Calculated properties

When Rh4Ga5 in C2/m is calculated with r2SCAN meta-GGA, the formation enthalpy is -0.67 eV atom⁻¹.
We ran r2SCAN meta-GGA on monoclinic RaBaH3 in P2_1/m, monoclinic and found that its formation enthalpy is -0.50 eV atom⁻¹.
We ran DFT (PBE) on orthorhombic BaHo2NiO5 in Immm, orthorhombic and found that its formation enthalpy is -2.71 eV atom⁻¹.
When rhombohedral CrF3 in R-3c, rhombohedral is calculated with HSE06 hybrid DFT, the formation enthalpy is -3.05 eV atom⁻¹. In experiments on CrF3 (R-3c), the formation enthalpy is -1159 kJ/mol (hexagonal, 298 K).
When orthorhombic BiP in Cmc2_1, orthorhombic is calculated with r2SCAN meta-GGA, the formation enthalpy is 0.12 eV atom⁻¹.
We ran r2SCAN meta-GGA on orthorhombic WTeO5 in Pmm2, orthorhombic and found that its formation enthalpy is -1.68 eV atom⁻¹.
We ran DFT (PBEsol) on cubic RhCuAl2 in Fm-3m, cubic and found that its formation enthalpy is -0.63 eV atom⁻¹.
We ran DFT (PBE) on cristobalite-like BPO4 and found that its formation enthalpy is -2.32 eV atom⁻¹.
When monoclinic C2H2N3Cl in P2_1, monoclinic is calculated with r²SCAN+D4, the formation enthalpy is 0.17 eV atom⁻¹.
When tetragonal ErMoGa5 in P4/mmm, tetragonal is calculated with r2SCAN meta-GGA, the formation enthalpy is -0.27 eV atom⁻¹.
We ran DFT (PBEsol) on cubic Rb4IBr3 in Pm-3m, cubic and found that its formation enthalpy is -1.80 eV atom⁻¹.
When hexagonal KBaSb in P6_3/mmc, hexagonal is calculated with r²SCAN+rVV10, the formation enthalpy is -1.03 eV atom⁻¹.
We ran r²SCAN+D4 on cubic TiIrBi in F-43m, cubic and found that its formation enthalpy is -0.56 eV atom⁻¹.
When hexagonal Mn4Sb3As in P-6m2, hexagonal is calculated with r2SCAN meta-GGA, the formation enthalpy is -0.26 eV atom⁻¹.
When orthorhombic Ba2Ag2O in Ibam, orthorhombic is calculated with HSE06 hybrid DFT, the formation enthalpy is -1.07 eV atom⁻¹.
We ran r²SCANh on triclinic Er4Cu(C2O4)2(HPO3)4(OH)·7H2O in P1, triclinic and found that its formation enthalpy is -1.80 eV atom⁻¹.